Computed values

When MoO2F (Cmcm) is calculated with r2SCAN+rVV10, the total spin moment is 0.00 μB per formula unit.

We ran HSEsol on Pb15CrTe16 (Im-3m) and found that its magnetic moment per formula unit is 4.00 μB.